First-principles data

compound  space group  functional  resistivity–mean free path product along the worst axis [×10⁻¹⁶ Ω m²]
orthorhombic Bi2CuHfS5  Cmc2_1  r2SCAN+rVV10  201
tetragonal Sc5Al2Sb  I4/mcm  DFT (r2SCAN)  31.2